{"formula": "ZnIr2S4", "sg": "Fd-3m", "xc": "r2SCAN meta-GGA", "VBM shift per unit temperature at 300 K excluding lattice expansion [meV/K]": 0.18, "zero-point renormalization of the valence band maximum at fixed lattice parameters [meV]": 32, "valence band edge shift at 300 K (fixed lattice) [meV]": 69}
{"formula": "CdZn7Se8", "sg": "F-43m", "xc": "r2SCAN meta-GGA", "CBM shift per unit temperature at 300 K excluding lattice expansion [meV/K]": -0.14, "ZPR_c at fixed lattice constants [meV]": -25, "CBM renormalization at 300 K without thermal expansion [meV]": -57}
{"formula": "phenacite-type germanium nitride", "xc": "r2SCAN meta-GGA", "VBM shift per unit temperature at 300 K excluding lattice expansion [meV/K]": 0.37, "zero-point renormalization of the valence band maximum at fixed lattice parameters [meV]": 234, "valence band edge shift at 300 K (fixed lattice) [meV]": 293}
{"formula": "Ge4Te3Se", "sg": "R3m", "xc": "r2SCAN meta-GGA", "CBM shift per unit temperature at 300 K excluding lattice expansion [meV/K]": -0.12, "ZPR_c at fixed lattice constants [meV]": -14, "CBM renormalization at 300 K without thermal expansion [meV]": -42}
{"formula": "chalcopyrite magnesium germanium arsenide", "xc": "r2SCAN meta-GGA", "CBM shift per unit temperature at 300 K excluding lattice expansion [meV/K]": -0.20, "ZPR_c at fixed lattice constants [meV]": -23, "CBM renormalization at 300 K without thermal expansion [meV]": -69}
{"formula": "Nb2Se9", "sg": "P-1", "xc": "r2SCAN meta-GGA", "CBM shift per unit temperature at 300 K excluding lattice expansion [meV/K]": -0.53, "ZPR_c at fixed lattice constants [meV]": -68, "CBM renormalization at 300 K without thermal expansion [meV]": -184}